Computed values

## BiCuIO$_{6}$ (#15)
DFT (r2SCAN) results
density-of-states mass of conduction electrons: 9.3 m_e
effective density of states at the conduction band edge at 300 K: 7.1e+20 per cm³
E(next same-spin CB) − E(lowest CB): 0.61 eV
valence-band hole effective mass: 16 m_e
density of states effective mass of holes: 10 m_e
effective density of states in the valence band at 300 K: 8.5e+20 per cm³

## MnTiV4O12 (C2)
r²SCAN+U results
density-of-states mass of conduction electrons: 5.9 m_e
effective density of states at the conduction band edge at 300 K: 3.6e+20 per cm³
E(next same-spin CB) − E(lowest CB): 0.04 eV
valence-band hole effective mass: 45 m_e
density of states effective mass of holes: 17 m_e
effective density of states in the valence band at 300 K: 1.8e+21 per cm³

## C$_{10}$H$_{20}$O$_{7}$ (#2)
r²SCAN+rVV10 results
density-of-states mass of conduction electrons: 1.6 m_e
effective density of states at the conduction band edge at 300 K: 5.1e+19 per cm³
energy separation between the two lowest conduction bands: 0.21 eV
valence-band hole effective mass: 4.2 m_e
density of states effective mass of holes: 8.8 m_e
effective density of states in the valence band at 300 K: 6.6e+20 per cm³

## Ac2HfN2Se2 (I4/mmm)
DFT (r2SCAN) results
density-of-states mass of conduction electrons: 0.92 m_e
effective density of states at the conduction band edge at 300 K: 2.2e+19 per cm³
energy separation between the two lowest conduction bands: 0.00 eV
valence-band hole effective mass: 0.50 m_e
density of states effective mass of holes: 0.97 m_e
effective density of states in the valence band at 300 K: 2.4e+19 per cm³

## Sr2CrMoO6 (P21/c)
r²SCAN+U results
density-of-states mass of conduction electrons: 1.3 m_e
effective density of states at the conduction band edge at 300 K: 3.8e+19 per cm³
E(next same-spin CB) − E(lowest CB): 0.00 eV
energy separation to the opposite-spin conduction band minimum: 1.18 eV
valence-band hole effective mass: 3.3 m_e
density of states effective mass of holes: 5.7 m_e

## CsAgBi2O4 (C2/m)
r²SCAN+rVV10 results
density-of-states mass of conduction electrons: 1.2 m_e
effective density of states at the conduction band edge at 300 K: 3.3e+19 per cm³
energy separation between the two lowest conduction bands: 0.35 eV
valence-band hole effective mass: 1.8 m_e
density of states effective mass of holes: 2.7 m_e
effective density of states in the valence band at 300 K: 1.1e+20 per cm³

## Cs$_{3}$Pb$_{2}$P$_{7}$O$_{21}$ (#2)
DFT (r2SCAN) results
density-of-states mass of conduction electrons: 4.6 m_e
effective density of states at the conduction band edge at 300 K: 2.4e+20 per cm³
energy separation between the two lowest conduction bands: 0.00 eV
valence-band hole effective mass: 18 m_e
density of states effective mass of holes: 8.6 m_e
effective density of states in the valence band at 300 K: 6.3e+20 per cm³

## C$_{15}$H$_{17}$BrO$_{3}$S (#2)
r²SCAN+rVV10 results
density-of-states mass of conduction electrons: 4.8 m_e
effective density of states at the conduction band edge at 300 K: 2.6e+20 per cm³
energy separation between the two lowest conduction bands: 0.22 eV
valence-band hole effective mass: 6.9 m_e
density of states effective mass of holes: 8.4 m_e
effective density of states in the valence band at 300 K: 6.1e+20 per cm³

## KOsF8 (P4/nmm)
DFT (r2SCAN) results
density-of-states mass of conduction electrons: 25 m_e
effective density of states at the conduction band edge at 300 K: 3.2e+21 per cm³
E(next same-spin CB) − E(lowest CB): 0.00 eV
density of states effective mass of holes: 27 m_e
effective density of states in the valence band at 300 K: 3.5e+21 per cm³
spacing between the uppermost valence band and the next one of like spin: 0.00 eV

## Mg$_{2}$InVN$_{4}$ (#31)
DFT (r2SCAN) results
density-of-states mass of conduction electrons: 9.8 m_e
effective density of states at the conduction band edge at 300 K: 7.7e+20 per cm³
energy separation between the two lowest conduction bands: 0.00 eV
valence-band hole effective mass: 1.9 m_e
density of states effective mass of holes: 2.9 m_e
effective density of states in the valence band at 300 K: 1.3e+20 per cm³

## RbLi2VSe4 (I-42m)
r²SCAN+rVV10 results
density-of-states mass of conduction electrons: 1.4 m_e
effective density of states at the conduction band edge at 300 K: 4.3e+19 per cm³
energy separation between the two lowest conduction bands: 0.11 eV
valence-band hole effective mass: 1.4 m_e
density of states effective mass of holes: 2.0 m_e
effective density of states in the valence band at 300 K: 7e+19 per cm³

## Cu2HfTeSeS (C2/m)
DFT (r2SCAN) results
density-of-states mass of conduction electrons: 1.2 m_e
effective density of states at the conduction band edge at 300 K: 3.2e+19 per cm³
energy separation between the two lowest conduction bands: 0.40 eV
valence-band hole effective mass: 0.29 m_e
density of states effective mass of holes: 0.57 m_e
effective density of states in the valence band at 300 K: 1.1e+19 per cm³